Task: estimate the r²SCAN result for Li8Sb2O9 (P-1, No. 2) (NM calculation).
Answer: ρ_calc 3.96 g cm⁻³ and cohesive energy (E_coh) 4.22 eV per atom

Task: estimate the r²SCAN result for the manganese silver oxide Mn2Ag15O3 (C2/m, No. 12).
Answer: ρ_calc 9.39 g cm⁻³, formation energy with respect to competing phases 55 meV per atom, cohesive energy (E_coh) 3.36 eV per atom and DOS at EF 0.26 per eV per atom

Q: What does r²SCAN give for the technetium hydride TcH (Fm-3m, No. 225)?
A: The ρ_calc is 10.27 g cm⁻³, the formation energy with respect to competing phases is 75 meV per atom and the DOS at EF is 0.42 per eV per atom.

Task: estimate the PBEsol result for zinc-blende CdTe (F-43m) (+1% biaxial strain in the (001) plane).
Answer: ρ_calc 5.788 g cm⁻³, average nearest-neighbor distance 2.818 Å, shortest Te nearest-neighbour distance 2.818 Å, maximum first-shell bond length around tellurium 2.818 Å and relative change in the (001) interplanar spacing -1.362 %
In the lab, unstrained CdTe (cubic, F-43m) shows a density of 5.87 g/cm³ (300 K).

Q: What does PBE give for the Li-In compound Li3In (R-3m, No. 166)?
A: The ρ_calc is 3.06 g cm⁻³, the formation energy with respect to competing phases is 1 meV per atom, the cohesive energy (E_coh) is 2.04 eV per atom and the DOS at EF is 0.29 per eV per atom.

Task: estimate the r²SCAN result for the lithium lanthanum arsenide Li3LaAs2 (P-3m1, No. 164).
Answer: ρ_calc 4.44 g cm⁻³, formation energy with respect to competing phases -19 meV per atom and cohesive energy (E_coh) 3.58 eV per atom

Q: What does r²SCAN give for TiPdBe (Pnma)?
A: The ρ_calc is 6.85 g cm⁻³, the cohesive energy (E_coh) is 4.65 eV per atom and the DOS at EF is 0.74 per eV per atom.

Q: What does r²SCAN give for the Gd-Pd-Ga compound GdPd2Ga3 (P6/mmm, No. 191)?
A: The ρ_calc is 9.19 g cm⁻³, the cohesive energy (E_coh) is 4.22 eV per atom and the DOS at EF is 0.35 per eV per atom.

Task: estimate the r²SCAN+U result for the lithium cobalt oxide Li3CoO4 (P-1, No. 2).
Answer: ρ_calc 3.69 g cm⁻³ and formation energy with respect to competing phases 68 meV per atom

Task: estimate the r²SCAN result for BaLaO(BO3) (P-6m2).
Answer: ρ_calc 5.27 g cm⁻³, formation energy with respect to competing phases -7 meV per atom and cohesive energy (E_coh) 6.63 eV per atom

Q: What does r²SCAN+rVV10 give for TlC4F (P1, No. 1)?
A: The ρ_calc is 5.29 g cm⁻³ and the cohesive energy (E_coh) is 6.26 eV per atom.

Q: What does r²SCAN+rVV10 give for the europium nickel phosphide EuNi2P4 (Fddd, No. 70)?
A: The ρ_calc is 5.77 g cm⁻³, the formation energy with respect to competing phases is 4 meV per atom, the cohesive energy (E_coh) is 4.55 eV per atom and the DOS at EF is 0.43 per eV per atom.

Task: estimate the r²SCAN+rVV10 result for ScSnCl4F (C2, No. 5).
Answer: ρ_calc 3.24 g cm⁻³, formation energy with respect to competing phases 32 meV per atom and cohesive energy (E_coh) 4.24 eV per atom

Q: What does r²SCAN give for Mo5GeB2 (I4/mcm, No. 140)?
A: The ρ_calc is 9.27 g cm⁻³, the formation energy with respect to competing phases is 27 meV per atom, the cohesive energy (E_coh) is 5.87 eV per atom and the DOS at EF is 0.60 per eV per atom.

Q: What does r²SCAN+D4 give for (SBr2)(POBr3) (P21/m, No. 11)?
A: The ρ_calc is 3.15 g cm⁻³ and the formation energy with respect to competing phases is 75 meV per atom.

Task: estimate the r²SCAN result for Li3Be2B (R-3m).
Answer: ρ_calc 0.90 g cm⁻³, cohesive energy (E_coh) 3.01 eV per atom and DOS at EF 0.30 per eV per atom

Q: What does r²SCAN give for NaCl-type ZrAs?
A: The ρ_calc is 6.78 g cm⁻³, the formation energy with respect to competing phases is 67 meV per atom, the cohesive energy (E_coh) is 5.54 eV per atom and the DOS at EF is 0.51 per eV per atom.

Task: estimate the r²SCAN+rVV10 result for the yttrium copper selenide YCuSe2 (P3m1, No. 156).
Answer: ρ_calc 5.66 g cm⁻³, formation energy with respect to competing phases 14 meV per atom and cohesive energy (E_coh) 4.89 eV per atom
As measured, YCuSe2 (trigonal, P-3) has a density of 5.57 g/cm³ (X-ray).

Q: What does PBE give for Mn3Si2O5(OH)4 (P31m, No. 157)?
A: The ρ_calc is 3.13 g cm⁻³, the formation energy with respect to competing phases is 64 meV per atom and the cohesive energy (E_coh) is 4.91 eV per atom.

Task: estimate the PBEsol result for the potassium lithium bismuth chloride K2LiBiCl6 (P4/mmm, No. 123).
Answer: ρ_calc 2.830 g cm⁻³, average nearest-neighbor distance 2.753 Å, a-axis lattice constant 5.274 Å, cell length c 10.69 Å and average distance from the K site to its 17 nearest neighbors 3.881 Å

Q: What does r²SCAN give for Y12Ni5Cu2 (Imm2)?
A: The ρ_calc is 5.44 g cm⁻³, the formation energy with respect to competing phases is 49 meV per atom, the cohesive energy (E_coh) is 4.45 eV per atom and the DOS at EF is 1.05 per eV per atom.

Task: estimate the r²SCAN result for the manganese platinum germanide MnPtGe (Pnma, No. 62) (NM calculation).
Answer: ρ_calc 13.24 g cm⁻³, cohesive energy (E_coh) 4.16 eV per atom and DOS at EF 0.91 per eV per atom

Q: What does HSEsol give for the potassium gold telluride KAuTe2 (Pmmm, No. 47)?
A: The ρ_calc is 5.66 g cm⁻³ and the formation energy with respect to competing phases is 49 meV per atom.

Task: estimate the r²SCAN result for the Li-Ir compound Li3Ir (Fm-3m, No. 225).
Answer: ρ_calc 6.80 g cm⁻³, formation energy with respect to competing phases 271 meV per atom, cohesive energy (E_coh) 2.89 eV per atom and DOS at EF 0.16 per eV per atom